DFT results

We ran DFT-r2SCAN on SrAc₂Sc₂O₇ [I4/mmm] and found that its volume of the conventional unit cell is 355.2 Å³ and its number of atoms in the cell is 24.